First-principles data

triclinic Ba$_{2}$Ni$_{2}$Zn$_{7}$ (P-1) by r2SCAN → conventional cell volume 225.7 Å³, number of formula units Z 1, volume per atom 20.52 Å³
tetragonal ScTiNi$_{2}$Pd$_{4}$ (P-4m2) by r2SCAN → unit cell volume 113.6 Å³, number of formula units Z 1
CsCdAuS2 (Cmme) by rev-vdW-DF2 → unit cell volume 558.8 Å³, number of formula units Z 4
tetragonal gold(I) chloride (AuCl) (P4$_{2}$/ncm) by r2SCAN → unit cell volume (Z = 4) 209.6 Å³, volume per atom 26.20 Å³
cubic MnCu$_{2}$Sb (Fm-3m) by PBEsol → volume of the conventional unit cell (Z = 4) 237.5 Å³
orthorhombic BaMg$_{6}$Cu$_{2}$Au$_{2}$ (Amm2) by PET-OMAD-S (machine-learned potential) → conventional cell volume 454.3 Å³, number of atoms in the cell 22
Hf2ZrTiO8 (P-42m) by PBEsol → unit cell volume 127.1 Å³, number of atoms in the cell 12, volume per atom 10.59 Å³
Ge3S5Te (P31m) by LDA → cell volume (Z = 1) 182.6 Å³, volume per atom 20.29 Å³
orthorhombic Hg$_{4}$CdTe$_{5}$ (Imm2) by Stillinger-Weber (force field) → unit cell volume 675.1 Å³, number of formula units Z 2
monoclinic HfTaTe$_{4}$ (P2/m) by r2SCAN+rVV10 → unit-cell volume (Z = 1) 172.7 Å³
orthorhombic MnRuBi$_{3}$ (Cmmm) by r2SCAN → volume of the unit cell 514.8 Å³, number of atoms in the cell 20
Sn4O7 (P42/m) by r2SCAN → unit cell volume 588.3 Å³, number of atoms in the cell 44